Task: estimate the rev-vdW-DF2 result for I6 In2 Sn1 in R3, #146.
Answer: unit cell volume (hexagonal axes) 1160 Å³ and number of formula units Z 3

Q: What does BEEF-vdW give for Sc2AgGa2 in P4/mbm?
A: The cell volume V (10 atoms) is 194.7 Å³.

Task: estimate the r2SCAN result for O2 Si1 in Pccn, #56.
Answer: unit-cell volume 326.5 Å³, number of formula units Z 8 and volume per atom 13.60 Å³

Q: What does HSE06 give for Nb1 Ta1 W1 Zn1 in I4/mmm, #139?
A: The volume of the unit cell is 263.4 Å³ and the number of atoms in the cell is 16.

Q: What does SevenNet-l3i5 (machine-learned potential) give for Pb5Sb in R32?
A: The unit cell volume (hexagonal axes) is 563.6 Å³ and the number of formula units Z is 3.

Q: What does rigid-ion Morse (force field) give for 2H-CuScO2 in P63/mmc?
A: The unit cell volume (Z = 2) is 101.8 Å³ and the volume per atom is 12.72 Å³.

Task: estimate the PBEsol result for Ag2 S2 Si1 Te2 Zn1 in C2, #5.
Answer: volume of the unit cell 782.4 Å³, number of atoms in the cell 32 and volume per atom 24.45 Å³

Task: estimate the r2SCAN+rVV10 result for Br2 Cl5 Cs3 Pb2 in I4/mmm, #139.
Answer: unit cell volume (24 atoms) 909.8 Å³

Q: What does r2SCAN give for Ba2ZnCdSn2 in C2/m?
A: The volume of the unit cell is 795.4 Å³ and the number of formula units Z is 4.

Q: What does r2SCAN give for Cu5 Ge3 Li3 Ni1 in P-6m2, #187?
A: The unit-cell volume is 310.6 Å³, the number of atoms in the cell is 24 and the volume per atom is 12.94 Å³.

Task: estimate the r2SCAN+SOC result for Mo2 Ni1 Pt1 in Pmm2, #25.
Answer: unit cell volume 56.48 Å³ and number of atoms in the cell 4

Q: What does PET-MAD-S 1.6 (machine-learned potential) give for Hf1 O8 Ti3 in C222, #21?
A: The unit cell volume is 288.6 Å³ and the number of formula units Z is 2.

Task: estimate the PET-OMAD-S (machine-learned potential) result for InGaAsSb in P3m1.
Answer: unit cell volume 114.1 Å³ and number of formula units Z 1

Q: What does MS-B86bl give for Al2 Ni1 in P-62m, #189?
A: The cell volume V is 120.4 Å³ and the number of atoms in the cell is 9.

Q: What does MACE-MPA-0 (machine-learned potential) give for In8 O8 S1 Te3 in P4/mmm, #123?
A: The unit-cell volume (Z = 1) is 349.7 Å³ and the volume per atom is 17.48 Å³.

Q: What does r2SCAN+rVV10 give for La5 Pb1 Te4 in I4/m, #87?
A: The cell volume is 686.0 Å³ and the number of formula units Z is 2.

Q: What does r2SCAN+rVV10 give for Fe2 La2 O3 S2 in I4/mmm, #139?
A: The cell volume (18 atoms) is 288.0 Å³.

Q: What does PBEsol give for Ca1 Tl3 in Pm-3m, #221?
A: The unit cell volume is 107.3 Å³ and the number of atoms in the cell is 4.

Q: What does r2SCAN+rVV10 give for Sb3 Te7 in C2, #5?
A: The unit cell volume is 5237 Å³ and the number of formula units Z is 16.

Q: What does HSE06 give for As1 B2 P1 in Cm, #8?
A: The volume of the unit cell is 200.6 Å³, the number of formula units Z is 4 and the volume per atom is 12.54 Å³.

Task: estimate the r2SCAN result for Cs1 Mn2 Te2 in Fmmm, #69.
Answer: cell volume V (20 atoms) 625.8 Å³

Q: What does r2SCAN give for SrCaPd2Cd4Si2 in C2?
A: The unit-cell volume is 436.4 Å³ and the number of formula units Z is 2.

Q: What does PBEsol give for Br6 Cs1 Pb2 Rb1 in P4/mmm, #123?
A: The unit cell volume is 405.7 Å³ and the number of formula units Z is 1.

Task: estimate the r2SCAN result for Fe1 Ni1 Pt1 in C2, #5.
Answer: unit cell volume (Z = 4) 153.7 Å³ and volume per atom 12.81 Å³

Q: What does r2SCAN+U give for K1 O5 V3 in P21, #4?
A: The volume of the conventional unit cell is 213.7 Å³ and the number of atoms in the cell is 18.

Q: What does r2SCAN+rVV10 give for Cs1 H1 S4 in P1, #1?
A: The volume of the unit cell (Z = 1) is 154.4 Å³.

Task: estimate the r2SCAN+rVV10 result for Hg2 Te8 Zr3 in R-3m, #166.
Answer: conventional cell volume (hexagonal axes, Z = 3) 1287 Å³

Task: estimate the MACE-MPA-0 (machine-learned potential) result for Mn1 Rh1 Si1 Ti1 in F-43m, #216.
Answer: conventional cell volume (Z = 4) 204.1 Å³

Task: estimate the r2SCAN+rVV10 result for C1 N2 Zn5 in P-4m2, #115.
Answer: unit cell volume (80 atoms) 1090 Å³

Q: What does r2SCAN give for CrCl3 in C2/m?
A: The unit cell volume (Z = 4) is 379.4 Å³ and the volume per atom is 23.71 Å³.

Q: What does r2SCAN give for O4 Rb2 U1 in I4/mmm, #139?
A: The volume of the unit cell is 265.4 Å³ and the number of atoms in the cell is 14.

Q: What does r2SCAN give for B2 Hf5 Ti2 in I4/mmm, #139?
A: The unit-cell volume (Z = 2) is 326.3 Å³.